Computed values

compound  space group  method  result
Co3GaAl2In  C2/m  SevenNet-l3i5 (machine-learned potential)  volume of the conventional unit cell (14 atoms) 199.0 Å³
Hf2Co2Au  P4/mbm  PET-OMat-S (machine-learned potential)  volume of the conventional unit cell (Z = 2) 159.2 Å³
TiNbSn  P63/mmc  DFT-r2SCAN  unit cell volume 113.5 Å³; number of atoms in the cell 6
YAlIn2N4  Cmmm  DFT-PBE  cell volume V (Z = 2) 196.7 Å³
Zn2HfGeO6  R3  DFT-PBE  unit cell volume (hexagonal axes, 30 atoms) 325.9 Å³
Bi4Te2Se  R-3m  DFT-PBEsol  cell volume (hexagonal axes) 678.2 Å³; number of atoms in the cell 21
Al6AsSb5  Pmm2  DFT-r2SCAN  unit cell volume (12 atoms) 340.2 Å³
CrTi2O6  Cmmm  DFT-r2SCAN  unit cell volume (Z = 4) 364.3 Å³
Mg4Pd3Cu  Pmmm  PET-MAD-S 1.6 (machine-learned potential)  cell volume V (Z = 1) 124.5 Å³; volume per atom 15.57 Å³
LiAlSe2 (lithium aluminum selenide)  I-42d  PET-OMAD-S+D3(BJ) (machine-learned potential)  volume of the conventional unit cell 350.6 Å³; number of atoms in the cell 16
CaLaAu2Zn2  P-3m1  DFT-r2SCAN  unit cell volume (6 atoms) 135.9 Å³
As2SbTe3  P-3m1  r2SCAN+rVV10  conventional cell volume 344.9 Å³; number of formula units Z 2
MgIrAsO6  P-31c  DFT-r2SCAN  unit cell volume (Z = 2) 189.5 Å³
Ca2SeH2  I4/mmm  DFT-r2SCAN  conventional cell volume 168.7 Å³; number of formula units Z 2
GaAl4Sb3As2  R3m  DFT-PBEsol  unit cell volume (hexagonal axes) 797.8 Å³; number of atoms in the cell 30
Co7Ge4  Cmcm  DFT-r2SCAN  volume of the conventional unit cell 529.3 Å³; number of atoms in the cell 44
Ti3W3Sb2  R32  DFT-r2SCAN  cell volume V (hexagonal axes, Z = 3) 401.0 Å³; volume per atom 16.71 Å³
Cd4SSe3  Pmn21  DFT-HSE06  cell volume 449.4 Å³; number of formula units Z 2
CuFe4S4  Pmm2  r2SCAN+rVV10  unit cell volume 152.7 Å³; number of formula units Z 1
TaNbPt4Al6  I4/mmm  DFT-PBEsol  unit cell volume 361.9 Å³; number of formula units Z 2
fcc copper  -  DFT (LDA)  conventional cell volume 44.46 Å³; number of atoms in the cell 4
LiTeO3F  C2/m  r2SCAN+D3(BJ)  cell volume V 338.0 Å³; number of atoms in the cell 24
Ba2AuP  R-3m  PET-MAD-S 1.6+D3(BJ) (machine-learned potential)  conventional cell volume (hexagonal axes) 426.0 Å³; number of atoms in the cell 12; volume per atom 35.50 Å³
SrCaScN2  P3m1  DFT-r2SCAN  volume of the conventional unit cell (5 atoms) 95.25 Å³